Compound & Space group & Method & Result \\
\hline
trigonal Al6OsReU4 & P-3m1 & SevenNet-0 (machine-learned potential) & unit cell volume (12 atoms) 218.8 Å³; volume per atom 18.23 Å³ \\
tetragonal AuMn2Pt & P4/mmm & PBE & cell volume 62.28 Å³; number of formula units Z 1; volume per atom 15.57 Å³ \\
cubic AgF6KV & F-43m & PET-OMat-S (machine-learned potential) & volume of the unit cell (Z = 4) 643.5 Å³ \\
YOs3Si2 & P6/mmm & PBE & unit cell volume 98.40 Å³; number of formula units Z 1 \\
monoclinic Cl3Ta & C2/m & vdW-DF-cx & volume of the unit cell (Z = 4) 369.3 Å³ \\
hexagonal O3Pr2 & P6/mmm & MACE-MPA-0 (machine-learned potential) & cell volume V 111.2 Å³; number of atoms in the cell 5 \\
V2SnC MAX phase & P63/mmc & PBEsol & conventional cell volume (8 atoms) 105.4 Å³ \\
orthorhombic Ba4In2O11Ti2 & Amm2 & HSE06 & conventional cell volume (Z = 2) 579.1 Å³ \\
hexagonal B6Sc2Ti & P6/mmm & PET-OMAD-S (machine-learned potential) & unit cell volume 83.74 Å³; number of formula units Z 1; volume per atom 9.305 Å³ \\
YGe2 & P6/mmm & r2SCAN & volume of the conventional unit cell (3 atoms) 64.59 Å³ \\
InGaAs2 & P3m1 & PW91 & unit-cell volume (4 atoms) 106.5 Å³ \\
monoclinic AlAsGa2Se3 & Cm & r²SCAN+rVV10 & unit cell volume 337.5 Å³; number of atoms in the cell 14 \\
defect chalcopyrite Ga2MgSe4 & - & HSE06+D3 & cell volume V 339.2 Å³; number of formula units Z 2 \\
AlBi2FeO6 & C2/m & PBEsol & unit cell volume 220.1 Å³; number of formula units Z 2 \\
hexagonal BaRuY3 & P6_3/mmc & PET-OMAD-S (machine-learned potential) & cell volume (10 atoms) 317.1 Å³ \\
TiVW & Imma & PBE & unit cell volume 193.3 Å³; number of atoms in the cell 12; volume per atom 16.11 Å³ \\